Pd6GaAs (P4/mmm) was studied in DFT (r2SCAN), where its E above hull equals 103 meV/atom, its cohesive energy equals 4.13 eV/atom, its density of states at the Fermi energy equals 0.36 per eV per atom, its bare electronic specific heat coefficient γ equals 6.80 mJ/(mol K²) and its D$_{calc}$ equals 10.95 g/cm³. Within DFT (r2SCAN), Ta2NiPt9 (P4/mmm) is found to have an E above hull of 8 meV/atom, a cohesive energy of 6.53 eV/atom, a density of states at the Fermi energy of 0.45 per eV per atom, a bare electronic specific heat coefficient γ of 12.6 mJ/(mol K²), a D$_{calc}$ of 19.74 g/cm³ and a formation energy E$_{f}$ calculated with spin–orbit coupling (SOC) of -0.542 eV/atom.